LaAgS (P4/nmm) / MACE-MPA-0 (machine-learned potential) / unit cell volume (Z = 2): 172.3 Å³